With r2SCAN+rVV10, we obtain for KAsSe2 in Cc a volume of the unit cell (Z = 8) of 968.3 Å³.
With BEEF-vdW, we obtain for tin monoxide in Pca2₁ a volume of the unit cell (8 atoms) of 178.7 Å³.
With HSE06, we obtain for CsRbSe in F-43m a volume of the unit cell of 566.9 Å³ and a number of atoms in the cell of 12.
With PET-OMATPES (a learned potential that was trained on r2SCAN), at its own relaxed structure and not DFT's, we obtain for B2 iron monoaluminide a volume of the unit cell of 23.06 Å³ and a number of formula units Z of 1.